CoIn2TeO8 (space group Cmmm) by r2SCAN+U → formation energy -1.37 eV per atom
ZnBe2Se3 (space group Cc), Se 3d5/2 core level by HSE06 → binding energy from the valence band top 52.73 eV
Bi2AlY5 (space group Pbam, No. 55) by r2SCAN+rVV10 → formation energy -0.68 eV per atom
CuRb2Cl3 (space group Pnma, No. 62) by r2SCAN+rVV10 → volume 27.6 Å³ per atom
Bi2Pt2Ba (space group I4/mmm, No. 139) by r2SCAN+rVV10 → quadrupole coupling size (Bi) 311 MHz, highest NQR line (Bi) 51.9 MHz
Sm-type gadolinium by r²SCAN → states at the Fermi level per eV per atom of its element (Gd 5d) 0.64, states at the Fermi level per eV per atom of its element (Gd 4f) 0.019
Ba2TeSe2 (space group I4/mmm, No. 139), N substitutional on Se (N_{Se}), growth conditions giving the lowest defect formation energy by r2SCAN+rVV10 with HSE06 band edges → formation energy with Fermi level in mid gap 3.82 eV
Pd3Sr2Sb (space group R-3m, No. 166) by r²SCAN → mean Bader charge (Sr) 1.33 e, mean Bader charge (Pd) -0.75 e, mean Bader charge (Sb) -0.40 e